triclinic Rb5TaCu2P4 (P-1), temperature: 450 by Boltzmann equation in r2SCAN => mean lattice thermal conductivity at 450 K by the Boltzmann equation in r2SCAN 0.43 W/(m K), lattice thermal conductivity in its worst direction at 450 K by the Boltzmann equation in r2SCAN 0.34 W/(m K), ratio of the best direction's lattice thermal conductivity to the worst's at 450 K by the Boltzmann equation in r2SCAN 1.68, mean width of the phonons, as a share of their frequency, at 450 K by the Boltzmann equation in r2SCAN 6.3 %, share of the lattice thermal conductivity that is tunnelling between modes at 450 K by the Boltzmann equation in r2SCAN 39 %